formula; symmetry; functional; result
Y6SnSe5; C2/m; r2SCAN+rVV10; "Y 4d PDOS at E_F (states/eV/Y atom) 0.63; Sn 5s PDOS at E_F (states/eV/Sn atom) 0.004; Sn 5p PDOS at E_F (states/eV/Sn atom) 0.17; Se 4p PDOS at E_F (states/eV/Se atom) 0.065"
Rh3PtSi2; Pmc21; r²SCAN; "Rh 4d PDOS at E_F (states/eV/Rh atom) 0.81; Pt 5d PDOS at E_F (states/eV/Pt atom) 0.43; Si 3p PDOS at E_F (states/eV/Si atom) 0.22"
CaRhPt; Imma; r²SCAN; "Ca 3d PDOS at E_F (states/eV/Ca atom) 0.092; Rh 4d PDOS at E_F (states/eV/Rh atom) 0.84; Pt 5d PDOS at E_F (states/eV/Pt atom) 0.38"
Rh3S8; P21/c; r²SCAN; "Rh 4d PDOS at E_F (states/eV/Rh atom) 0.70; S 3p PDOS at E_F (states/eV/S atom) 0.17"
Y2CuZn5; Cmcm; r²SCAN; "Y 4d PDOS at E_F (states/eV/Y atom) 1.04; Cu 3d PDOS at E_F (states/eV/Cu atom) 0.097; Zn 3d PDOS at E_F (states/eV/Zn atom) 0.010"
Mn5Pd6In; P2/m; r²SCAN; "Mn 3d PDOS at E_F (states/eV/Mn atom) 0.20; Pd 4d PDOS at E_F (states/eV/Pd atom) 0.23; In 5s PDOS at E_F (states/eV/In atom) 0.10; In 5p PDOS at E_F (states/eV/In atom) 1.01"
PdCu4Au; P21/m; r²SCAN; "Pd 4d PDOS at E_F (states/eV/Pd atom) 0.22; Cu 3d PDOS at E_F (states/eV/Cu atom) 0.099; Au 5d PDOS at E_F (states/eV/Au atom) 0.066"
ZrPd5Zn4; P4/mmm; r²SCAN; "Zr 4d PDOS at E_F (states/eV/Zr atom) 0.97; Pd 4d PDOS at E_F (states/eV/Pd atom) 0.20; Zn 3d PDOS at E_F (states/eV/Zn atom) 0.006"
Zr2AuAl2; C2/m; r²SCAN; "Zr 4d PDOS at E_F (states/eV/Zr atom) 0.73; Au 5d PDOS at E_F (states/eV/Au atom) 0.091; Al 3p PDOS at E_F (states/eV/Al atom) 0.19"
AgZn2; Cmcm; r²SCAN; "Ag 4d PDOS at E_F (states/eV/Ag atom) 0.034; Zn 3d PDOS at E_F (states/eV/Zn atom) 0.005"
V3CrRu4; Pmmm; r²SCAN; "V 3d PDOS at E_F (states/eV/V atom) 1.08; Cr 3d PDOS at E_F (states/eV/Cr atom) 1.20; Ru 4d PDOS at E_F (states/eV/Ru atom) 0.53"
Ti2NiP5; Pnma; r²SCAN; "Ti 3d PDOS at E_F (states/eV/Ti atom) 0.45; Ni 3d PDOS at E_F (states/eV/Ni atom) 0.28; P 3p PDOS at E_F (states/eV/P atom) 0.11"
V5Cr4Fe; P4/mmm; r²SCAN; "V 3d PDOS at E_F (states/eV/V atom) 0.72; Cr 3d PDOS at E_F (states/eV/Cr atom) 0.50; Fe 3d PDOS at E_F (states/eV/Fe atom) 0.23"
Ag4InGa; Cmcm; r²SCAN; "Ag 4d PDOS at E_F (states/eV/Ag atom) 0.038; In 5s PDOS at E_F (states/eV/In atom) 0.089; In 5p PDOS at E_F (states/eV/In atom) 0.37; Ga 4s PDOS at E_F (states/eV/Ga atom) 0.093; Ga 4p PDOS at E_F (states/eV/Ga atom) 0.26"
SrYNi2Si4; Amm2; r²SCAN; "Sr 4d PDOS at E_F (states/eV/Sr atom) 0.30; Y 4d PDOS at E_F (states/eV/Y atom) 0.49; Ni 3d PDOS at E_F (states/eV/Ni atom) 0.36; Si 3p PDOS at E_F (states/eV/Si atom) 0.24"
YAu2Al4Si; P4/nmm; r²SCAN; "Y 4d PDOS at E_F (states/eV/Y atom) 0.32; Au 5d PDOS at E_F (states/eV/Au atom) 0.032; Al 3p PDOS at E_F (states/eV/Al atom) 0.15; Si 3p PDOS at E_F (states/eV/Si atom) 0.18"
Zr4Ru5Al; P4/mmm; r²SCAN; "Zr 4d PDOS at E_F (states/eV/Zr atom) 0.19; Ru 4d PDOS at E_F (states/eV/Ru atom) 0.18; Al 3p PDOS at E_F (states/eV/Al atom) 0.15"
V2CoNiIr2Al2; P-4m2; r²SCAN; "V 3d PDOS at E_F (states/eV/V atom) 1.19; Co 3d PDOS at E_F (states/eV/Co atom) 0.11; Ni 3d PDOS at E_F (states/eV/Ni atom) 0.82; Ir 5d PDOS at E_F (states/eV/Ir atom) 0.24; Al 3p PDOS at E_F (states/eV/Al atom) 0.096"
Zr2Ni3Si5; Ibam; r²SCAN; "Zr 4d PDOS at E_F (states/eV/Zr atom) 0.47; Ni 3d PDOS at E_F (states/eV/Ni atom) 0.16; Si 3p PDOS at E_F (states/eV/Si atom) 0.11"
LaMnC; P-1; r²SCAN; "La 5d PDOS at E_F (states/eV/La atom) 0.30; La 4f PDOS at E_F (states/eV/La atom) 0.040; Mn 3d PDOS at E_F (states/eV/Mn atom) 0.37; C 2p PDOS at E_F (states/eV/C atom) 0.059"
CuAuSb2; Amm2; r²SCAN; "Cu 3d PDOS at E_F (states/eV/Cu atom) 0.10; Au 5d PDOS at E_F (states/eV/Au atom) 0.089; Sb 5s PDOS at E_F (states/eV/Sb atom) 0.036; Sb 5p PDOS at E_F (states/eV/Sb atom) 0.39"
Sc3TiSn2C2; P3m1; r²SCAN; "Sc 3d PDOS at E_F (states/eV/Sc atom) 0.64; Ti 3d PDOS at E_F (states/eV/Ti atom) 0.56; Sn 5s PDOS at E_F (states/eV/Sn atom) 0.023; Sn 5p PDOS at E_F (states/eV/Sn atom) 0.22; C 2p PDOS at E_F (states/eV/C atom) 0.028"
BaNi2Cu; R3m; r²SCAN; "Ba 5d PDOS at E_F (states/eV/Ba atom) 0.29; Ni 3d PDOS at E_F (states/eV/Ni atom) 0.74; Cu 3d PDOS at E_F (states/eV/Cu atom) 0.12"
Hf3Ag2In3; Immm; r²SCAN; "Hf 5d PDOS at E_F (states/eV/Hf atom) 0.74; Ag 4d PDOS at E_F (states/eV/Ag atom) 0.045; In 5s PDOS at E_F (states/eV/In atom) 0.026; In 5p PDOS at E_F (states/eV/In atom) 0.16"